First-principles data

Q: What does r2SCAN + SOC give for monoclinic Ag1 Ba1 In1 Se3 in P21/m (remark: The undoped crystal's own electrons and holes change the coefficient by 10 μV/K or more up to 10¹⁸ per cm³ at 900 K, and the second set's often at heavier doping and lower temperature too. Those values hang on the gap, and on giving electrons and holes the same relaxation time. r2SCAN usually makes a gap too narrow. HSE06 gives these bands a gap of 1.30 eV)?
A: The intrinsic S at 600 K is -492 μV K⁻¹ and the intrinsic S at 900 K is -302 μV K⁻¹.

Task: estimate the r2SCAN + SOC result for Cu2BeSnSe4 in I-4 (remark: The undoped crystal's own electrons and holes change the coefficient by 10 μV/K or more up to 10¹⁸ per cm³ at 600 K and up to 10¹⁹ at 900 K, and the second set's often at heavier doping and lower temperature too. Those values, of which some even have their sign reversed, hang on the gap, and on giving electrons and holes the same relaxation time. r2SCAN usually makes a gap too narrow. HSE06 gives these bands a gap of 1.12 eV).
Answer: undoped a-axis Seebeck coefficient at 300 K -587 μV K⁻¹, undoped a-axis Seebeck coefficient at 600 K -296 μV K⁻¹, undoped a-axis Seebeck coefficient at 900 K -203 μV K⁻¹, intrinsic Seebeck coefficient along the c axis at 300 K -496 μV K⁻¹, intrinsic Seebeck coefficient along the c axis at 600 K -201 μV K⁻¹ and intrinsic Seebeck coefficient along the c axis at 900 K -90 μV K⁻¹

Q: What does r2SCAN + SOC give for monoclinic B2 Cu2 S1 Se3 in C2?
A: The intrinsic S at 900 K is -274 μV K⁻¹.

Q: What does r2SCAN + SOC give for monoclinic S2 Se2 Sn3 in C2/m (remark: The undoped crystal's own electrons and holes change the coefficient by 10 μV/K or more up to 10¹⁸ per cm³ at 600 K and up to 10¹⁹ at 900 K, and the second set's often at heavier doping and lower temperature too. Those values, of which some even have their sign reversed, hang on the gap, and on giving electrons and holes the same relaxation time. r2SCAN usually makes a gap too narrow. HSE06 gives these bands a gap of 0.94 eV)?
A: The thermopower S at 300 K (undoped, direction of third-highest electrical conductivity) is 645 μV K⁻¹, the thermopower S at 600 K (undoped, direction of third-highest electrical conductivity) is 312 μV K⁻¹ and the thermopower S at 900 K (undoped, direction of third-highest electrical conductivity) is 159 μV K⁻¹.